Calculated properties

SG4 predicts that tetragonal Be2GeSiP4 (I-4) has a ΔEf of -0.3 eV per atom.